{"formula": "ordered Mg0.5Zn0.5S", "sg": "No. 115", "xc": "HSE", "calculated bandgap [eV]": 3.85}
{"formula": "Ba2SnOF6", "sg": "No. 9", "xc": "r²SCAN", "remark": "signs depend on the cell's orientation", "31 component of the linear electro-optic tensor r [pm/V]": 0.87, "62 component of the linear electro-optic tensor r [pm/V]": -0.76, "21 component of the linear electro-optic tensor r [pm/V]": -0.67, "23 component of the linear electro-optic tensor r [pm/V]": 0.46, "33 component of the linear electro-optic tensor r [pm/V]": 0.44, "51 component of the linear electro-optic tensor r [pm/V]": -0.40}
{"formula": "NbWOs6 intermetallic", "sg": "No. 164", "xc": "GGA-PBEsol", "average volume per atom [Å³/atom]": 14.5}
{"formula": "strontium gold silicide SrAuSi3", "sg": "No. 107", "xc": "PBEsol + SOC", "resistivity ρ at 300 K [uOhm cm]": 20.0}
{"formula": "HfOS (hafnium oxysulfide)", "sg": "No. 198", "xc": "r2SCAN+rVV10", "maximum acousto-optic figure of merit M_2 for longitudinal waves [10⁻¹⁵ s³/kg]": 2.29, "Brillouin figure (n⁷p²/ρv)_max [10⁻⁹ m² s/kg]": 110.1, "pressure coefficient of the mean refractive index [10⁻³ per GPa]": 3.19, "largest stress-optical coefficient [per TPa]": 4.60}
{"formula": "AcPd2Al5 intermetallic", "sg": "No. 71", "case": "(103) surface plane", "xc": "the study of adsorption in HSE06+D4 (starting from r2SCAN's structures)", "ΔE_ads of Cl (HSE06-D4) [eV]": -2.14}
{"formula": "tetragonal thallium indium diselenide", "sg": "No. 140", "xc": "r²SCAN", "bulk modulus B [GPa]": 28}
{"formula": "cesium yttrium neptunium sulfide Cs4YNp3S8", "sg": "No. 166", "xc": "r2SCAN+rVV10 shifted to the HSE06 gap", "ordinary refractive index at 589 nm": 2.64, "refractive index n in the crystallographic c direction at λ = 589 nm": 2.28}
{"formula": "barium magnesium arsenide BaMg5As4", "sg": "No. 164", "case": "Cr_Mg, Wyckoff 2d, x = 1/3, y = 2/3, z = 0.21", "xc": "r2SCAN with HSE06 band edges", "E_ZPL (hole capture, initial charge -1) [eV]": 0.85, "Franck-Condon shift d_FC for capture of a hole by a center of charge -1 [eV]": 0.28, "avg. phonon energy (h⁺ capture at q = -1) [meV]": 23, "HR factor S, lower limit (h⁺ capture, charge state -1)": 12.0, "classical hole capture barrier (q = -1) [eV]": 0.29, "free-to-bound emission peak (radiative hole capture, initial q = -1) [eV]": 0.57}
{"formula": "KPtAgH6", "sg": "P312", "xc": "r²SCAN", "valence-band hole effective mass within the ab plane [m_0]": 0.50, "hole mass parallel to the c-axis [m_0]": 3.8}
{"formula": "MgSiAsP", "sg": "No. 24", "case": "V_Si, in the growth environment that most promotes this defect", "xc": "r2SCAN with HSE06 band edges", "remark": "further charges may be stable", "formation energy at the VBM for charge state +2 [eV]": 1.13, "formation energy at the VBM for charge state +1 [eV]": 1.81, "formation energy at the VBM for charge state 0 [eV]": 2.54, "formation energy at the VBM for charge state -1 [eV]": 4.47, "formation energy at the VBM for charge state -2 [eV]": 6.12, "formation energy at the VBM for charge state -3 [eV]": 7.95}
{"formula": "CaTiSeO6", "sg": "No. 149", "xc": "r²SCAN", "average volume per atom [Å³/atom]": 12.1}
{"formula": "Cu7Zn", "sg": "Fm-3m", "case": "Ga substituting for Zn, 1 in 4", "xc": "OFR2", "remark": "doubtful: it includes the strain energy of another functional's geometry", "substitution energy E_sub [eV]": -0.14}
{"formula": "FeCrGeSe4", "sg": "P4122", "xc": "r²SCAN", "V_zz(Ge) [×10²¹ V/m²]": -1.10, "asymmetry parameter of the electric field gradient at Ge": 0.73, "modulus of the germanium nuclear quadrupole coupling e²Qq/h [MHz]": 5.21, "highest-frequency Ge NQR line [MHz]": 0.831}
{"formula": "sodium strontium cadmium fluoride NaSrCd2F8", "sg": "No. 47", "xc": "r²SCAN", "average Bader volume of Na [Å3]": 8.0, "average Bader volume of Sr [Å3]": 15.7, "average Bader volume of Cd [Å3]": 13.6, "average Bader volume of F [Å3]": 14.1}
{"formula": "nickel oxide Ni9O10", "sg": "No. 2", "case": "(2-21) surface plane, O termination above Ni9O8, from the bulk band edges", "xc": "r2SCAN+U", "CBM depth below vacuum [eV]": 4.73}